Simulation summary

Q: What does r2SCAN give for ScCu4Zn2 in I4/mmm?
A: The Cu quadrupolar coupling magnitude is 8.61 MHz, the highest NQR transition frequency for Cu is 4.40 MHz, the Vzz at the Zn nucleus is 0.25 ×10²¹ V/m², the (Vxx − Vyy)/Vzz at the Zn site is 0.00, the Zn quadrupolar coupling magnitude is 0.731 MHz and the highest NQR transition frequency for Zn is 0.219 MHz.

Q: What does r2SCAN+rVV10 give for rhombohedral Ba2Sr2Ag2PbBi2Te6 in R-3m?
A: The bulk elastic modulus is 39 GPa.

Q: What does MS-PBEl give for a (100) surface slab of V5Mo2 (~9 Å slab cut parallel to the {332} planes of the cubic parent structure)?
A: The work function is 3.74 eV.

Task: estimate the r2SCAN result for cubic Sr2P7Br in P2_13.
Answer: electron effective mass for density of states calculations 4.4 mₑ, electron effective density of states (Nc) at 300 K 2.3e+20 cm⁻³, energy difference between the first and second conduction bands 0.00 eV, effective hole mass 4.0 mₑ, m*_DOS,h 8.5 mₑ and NV (300 K) 6.2e+20 cm⁻³

Task: estimate the r2SCAN+rVV10 result for Nb5Si3(110) (I4/mcm) deposited on FeNi3(100) (Pm-3m).
Answer: interfacial work of separation 4.23 J/m², shortest film–substrate distance 2.25 angstrom and work function of Nb5Si3 minus that of FeNi3 -0.46 eV

Q: What does MACE-MPA-0 (machine-learned potential) give for Ba2IrAgC in P4/mmm?
A: The lowest q = 0 optical phonon frequency ν_opt (minus sign if imaginary) is 32.41 cm^-1.

Q: What does rev-vdW-DF2 give for HfTiVSe6 in Cm (+3% uniaxial strain along [010], other dimensions held)?
A: The DOS within ~0.2 eV of EF is 0.582 states/eV per atom, the spin polarization near the Fermi level is 74.83 %, the maximum spin magnetic moment on a single atom is 1.181 μB, the strain-induced change in total energy is 6.244 meV per atom and the longitudinal stress in uniaxial tension (+) or compression (−) is 2.927 GPa.

Task: estimate the r2SCAN result for Mg3PtH6 in Cmc21.
Answer: E_coh with spin-orbit coupling 2.68 eV atom⁻¹

Q: What does AM05 give for tetragonal W2NbGe2 in P4/mbm (constrained to the Hf2NbGe2 lattice)?
A: The DOS within ~0.2 eV of EF is 0.873 states/eV per atom.

Q: What does r2SCAN+rVV10 and r2SCAN give for triclinic ZnInAlTe2Se2 in P1 (remark: signs depend on the cell's orientation)?
A: The piezoelectric strain coefficient d31 is -0.2 pC/N, the piezoelectric strain coefficient d32 is 0.1 pC/N, the piezoelectric strain coefficient d33 is 0.1 pC/N, the piezoelectric strain coefficient d34 is 0.6 pC/N, the piezoelectric strain coefficient d35 is 0.6 pC/N and the piezoelectric strain coefficient d36 is -3.9 pC/N.

Q: What does r2SCAN give for orthorhombic CaAgP in Pnma?
A: The ν of the strongest IR band is 231 cm^-1, the IIR of the strongest band is 438 km/mol, the total integrated IR intensity is 1303 km/mol and the largest ωLO among the polar modes is 295 cm^-1.

Task: estimate the r2SCAN+rVV10 result for Pd(111) (Fm-3m) deposited on Y2SiO5(11-1) (C2/c).
Answer: shortest film–substrate distance 2.02 angstrom and interface dipole Δ 1.45 eV

Q: What does HSE06 give for trigonal TlPt2Se3 in P-3m1?
A: The theoretical band gap Eg is 0.99 eV.

Task: estimate the r2SCAN result for trigonal SrAlRuO6 in P312 (temp. 600 K).
Answer: lattice heat conductivity 1.8 W/m·K, isotopically pure lattice thermal conductivity 1.8 W/m·K, κph with boundary scattering for 100 nm grains 1.7 W/m·K, lattice component of thermal diffusivity 0.63 mm²/s, CV 2.93 MJ/(m³ K) and anharmonic phonon linewidth as a percentage of phonon frequency (weighted by heat capacity) 6.8

Q: What does r2SCAN+rVV10 give for Pm-3m MgAu(110) on Imma Zn2SnO4(001) [spinel (100)]?
A: The shortest film–substrate distance is 1.95 angstrom and the interface dipole Δ is 0.22 eV.

Q: What does r2SCAN+rVV10 give for triclinic C11H9BrN2O2 in P-1?
A: The electron effective mass along an axis tilted 13 degrees from [11−1] is 5.1 mₑ, the electron effective mass at 13° from the a axis is 8.1 mₑ and the electron effective mass at 20° from the b axis is 25 mₑ.